Compound	Symmetry	Method	Cell volume [Å³]	Number of formula units Z
In4Sb3P	I-42m, #121	r2SCAN+rVV10	513.4	2